With r²SCAN, we obtain for ScZr$_2$Zn$_5$ (space group I4/mmm, no. 139) a states at the Fermi level per eV per atom of its element (Sc 3d) of 0.68, a states at the Fermi level per eV per atom of its element (Zr 4d) of 1.05 and a states at the Fermi level per eV per atom of its element (Zn 3d) of 0.012.
With r2SCAN+D4, we obtain for the (0001) surface of LiCdBi (space group P63mc) a surface energy of 0.4 J/m2.
With r²SCAN, we obtain for ScCo4Al (space group F-43m) a reflectance (450 nm) of 56 %, a reflectance (550 nm) of 55 %, a reflectance (633 nm) of 62 % and a reflectance (650 nm) of 62 %.
With r²SCAN, we obtain for In$_3$P$_2$As (space group P-3m1, no. 164) (uniaxially strained by +0.5% along [0001]) a volume of 22 Å³/atom.
Calculations on positive charge carriers (holes) in ZnSnSbAs (space group R3m, no. 160) with r2SCAN + spin-orbit coupling (remark: The undoped crystal's own electrons and holes change the coefficient by 10 μV/K or more up to 10¹⁹ per cm³ at 300 K, up to 10²⁰ at 600 K and up to 10²⁰ at 900 K, and the second set's often at heavier doping and lower temperature too. Those values, of which some even have their sign reversed, hang on the overlap, and on giving electrons and holes the same relaxation time. r2SCAN can close a real gap. HSE06 gives these bands a gap of 0.24 eV) yield a highest power factor over relaxation time (300 K) of 4.8 ×10¹⁰ W/(m K² s), a highest power factor over relaxation time (600 K) of 17 ×10¹⁰ W/(m K² s) and a highest power factor over relaxation time (900 K) of 30 ×10¹⁰ W/(m K² s).
Calculations on positive charge carriers (holes) in Na$_2$HPO$_3$ (sodium phosphite) (space group P2$_1$/c, no. 14) with r2SCAN + spin-orbit coupling (remark: The holes are so heavy that they may hop rather than move in bands, which the calculation assumes) yield a Seebeck coefficient at 900 K (doping 1e+18 per cm³) of 860 μV/K, a Seebeck coefficient at 900 K (doping 1e+19 per cm³) of 661 μV/K, a Seebeck coefficient at 900 K (doping 1e+20 per cm³) of 463 μV/K and a Seebeck coefficient at 900 K (doping 1e+21 per cm³) of 264 μV/K.
With PET-OMat-S+D3(BJ) (machine-learned potential), we obtain for C$_{12}$H$_{18}$As$_2$O$_5$ (space group P1, no. 1) (at 1.5 gigapascals) a volume of 9 Å³/atom.
With r2SCAN+U, we obtain for RbInUBr$_6$ (space group P-31c, no. 163) a mean Bader basin volume (Rb) of 30.7 Å³, a mean Bader basin volume (In) of 32.6 Å³, a mean Bader basin volume (U) of 20.4 Å³ and a mean Bader basin volume (Br) of 43.8 Å³.